DFT results

[r²SCAN] orthorhombic MoCoNi2 (space group Cmcm, #63): ΔEf = 0.0 eV/atom